| compound | space group | theory | result |
|---|---|---|---|
| TiTaNiSi5 | P4/mmm | r²SCAN | volume of the unit cell (Z = 1) 108.1 Å³; volume per atom 13.52 Å³ |
| CoBr₂ (cobalt(II) bromide) | P4₂/nmc | r2SCAN+U | volume of the unit cell (6 atoms) 179.6 Å³; volume per atom 29.94 Å³ |
| V₄SiC₂P | P6̄m2 | GGA-PBEsol | volume of the unit cell (8 atoms) 87.36 Å³; volume per atom 10.92 Å³ |
| MgZn₃Si₄O₁₂ | C2 | rigid-ion Morse (force field) | volume of the unit cell 443.5 Å³; number of formula units Z 2 |
| LiAgF₂ | R3̄m | PET-MAD-S 1.6 (machine-learned potential) | volume of the unit cell (hexagonal axes, Z = 3) 144.0 Å³; volume per atom 12.00 Å³ |
| Fr₂YbInI₆ | Fm3̄m | r2SCAN+rVV10 | volume of the unit cell (40 atoms) 1854 Å³ |
| HfNbNi₆ | P6̄m2 | MACE-MPA-0 (machine-learned potential) | volume of the unit cell 101.4 Å³; number of formula units Z 1; volume per atom 12.67 Å³ |
| BaSrNbPbO₆ | Pmmm | r²SCAN | volume of the unit cell (10 atoms) 153.9 Å³ |